First-principles data

[r2SCAN] Re2RuB (C2/m): cell volume V (Z = 4) = 194.2 Å³
[PBEsol] Pb2Cd2Sn4Te3S5 (Cm, no. 8): cell volume V = 856.7 Å³, number of atoms in the cell = 32
[PBEsol] RhPt5 (Cmmm): cell volume V (12 atoms) = 177.3 Å³
[LAK] RhCu3Al6 (P3m1) (remark: doubtful: the cell isn't fully relaxed): cell volume V = 151.6 Å³, number of formula units Z = 1, volume per atom = 15.16 Å³
[r2SCAN+rVV10] Ni3GeBi (P-6m2, no. 187): cell volume V = 72.55 Å³, number of atoms in the cell = 5
[r2SCAN+U] Ba6HgMn4O15 (R32, no. 155): cell volume V (hexagonal axes, 78 atoms) = 1147 Å³
[GFN1-xTB (tight binding)] clausthalite (PbSe): cell volume V = 207.8 Å³, number of atoms in the cell = 8
[r2SCAN] linzhiite (FeSi2): cell volume V (3 atoms) = 36.69 Å³